Calculated properties

According to strained cells' stresses (r2SCAN+rVV10), AgCd2AlTe4 (I-42m) has a longitudinal modulus, as AMSET was given it of 66 GPa.